Simulation summary

Compound; Space group; Functional; Result
half-Heusler ZrPdPb; F-43m; r2SCAN; unit-cell volume (Z = 4) 267.1 Å³
NbRh5In4; P4/mmm; r2SCAN; volume of the unit cell (Z = 1) 163.4 Å³
CsRbInGaO4; I-4; r2SCAN+D4; "volume of the unit cell 296.2 Å³; number of formula units Z 2"
PdNiSn2; Pmn21; PBEsol; unit cell volume (8 atoms) 141.6 Å³